Simulation summary

YZr2F11 (Ibam)
functional: DFT (r2SCAN)
per-atom electron population of the occupied Y(4d) states: 0.9
centroid of the occupied Y 4d PDOS (E_VBM = 0): -2.39 eV
per-atom electron population of the occupied Zr(4d) states: 1.4
centroid of the occupied Zr 4d PDOS (E_VBM = 0): -2.93 eV
per-atom electron population of the occupied F(2p) states: 5.6
centroid of the occupied F 2p PDOS (E_VBM = 0): -1.58 eV

Li3Ba2MgBi4 (P-4m2)
functional: r²SCAN+rVV10
absolute value of eQV_zz/h at the magnesium nucleus: 0.713 MHz
highest Mg NQR frequency: 0.214 MHz

CaZrO3 (P4/mbm)
functional: r²SCAN + SOC
energy separation of the spin-split valence bands: 0.00 meV
valence-band spin-splitting coefficient α: 0.00 eV Å
SOC-induced conduction-band spin splitting: 0.00 meV
CB spin-splitting coefficient α: 0.00 eV Å

FeSn(BO3)2 (P-1), temp. 600 K
functional: r²SCAN+U
lattice heat conductivity: 6.3 W m⁻¹ K⁻¹
lattice thermal conductivity without isotope scattering: 6.5 W m⁻¹ K⁻¹
lattice thermal conductivity at a grain size of 100 nm: 4.8 W m⁻¹ K⁻¹
phonon thermal diffusivity Dph: 1.8 mm²/s
ρc_v: 3.55 MJ/(m³ K)
anharmonic linewidth/frequency (heat-capacity-weighted, %): 2.2